According to isotropic Eliashberg theory in r²SCAN, V₆GaAs (space group #210) has a r2SCAN superconducting transition temperature from isotropic Eliashberg theory of 20.3 K.